{"formula": "AgIn2AsTe2", "sg": "I-4m2", "xc": "vdW-DF-cx", "conventional cell volume (12 atoms) [Å³]": 390.6, "volume per atom [Å³]": 32.55}
{"formula": "ordered Mg0.25Hg0.75S", "sg": "P-43m, No. 215", "xc": "PBEsol", "volume of the conventional unit cell (8 atoms) [Å³]": 197.8}
{"formula": "CoPd2PtS6", "sg": "R-3, No. 148", "xc": "HSE06", "volume of the unit cell (hexagonal axes, 30 atoms) [Å³]": 512.7}
{"formula": "SrTiO3", "sg": "P4mm, No. 99", "xc": "PBE", "conventional cell volume [Å³]": 61.53, "number of atoms in the cell": 5}